MACE-MPA-0 (machine-learned potential) predicts that Ba₂ScTaO₆ in #12 has a unit cell volume of 287.5 Å³, a number of formula units Z of 2 and a volume per atom of 14.38 Å³.

PBEsol predicts that CsRbNbI₆ in #216 has a unit cell volume of 1437 Å³, a number of atoms in the cell of 36 and a volume per atom of 39.93 Å³.

MACE-MPA-0+D3(BJ) (machine-learned potential) gives zinc pyroarsenate in #12 a unit cell volume (Z = 2) of 269.4 Å³.

OFR2 predicts that RuGe₂ in #123 has a unit cell volume of 47.94 Å³ and a number of formula units Z of 1.

HISS gives LiAlSnS₄ in #82 a unit cell volume (Z = 2) of 323.9 Å³.

PBEsol predicts that hafnium monosilicide in #225 has a unit cell volume (Z = 4) of 149.5 Å³.

PET-OMat-S (machine-learned potential) predicts that Y₅Te in #123 has a unit cell volume (6 atoms) of 185.4 Å³.

MACE-MPA-0 (machine-learned potential) predicts that GdSnO in P4/nmm has a unit cell volume (6 atoms) of 128.5 Å³.

r2SCAN predicts that Al4NP3 in Cm has a unit cell volume (Z = 2) of 280.4 Å³ and a volume per atom of 17.52 Å³.

PBEsol gives UFe₂CSi in #63 a unit cell volume (Z = 4) of 249.8 Å³.

HSE06+D3 predicts that PtSnSe₄ in #164 has a unit cell volume (6 atoms) of 131.5 Å³ and a volume per atom of 21.91 Å³.

PET-OMat-S (machine-learned potential) predicts that TaCo3 in R-3m has a unit cell volume (hexagonal axes) of 432.2 Å³, a number of atoms in the cell of 36 and a volume per atom of 12.01 Å³.